DFT results

DFT-LDA gives monoclinic ordered Hf0.5Ti0.5O2 (space group P2/c) a cell volume (12 atoms) of 147.7 Å³. GGA-PBEsol predicts that CeNiCd (space group P-62m) has a cell volume V of 177.5 Å³ and a number of formula units Z of 3. GGA-PBEsol gives triclinic Ga2AlTe4 (space group P1) a volume of the unit cell (Z = 2) of 430.6 Å³ and a volume per atom of 30.75 Å³. DFT-LDA gives tetragonal RbCoC4O4 (space group I-4) a unit-cell volume of 304.6 Å³ and a number of formula units Z of 2.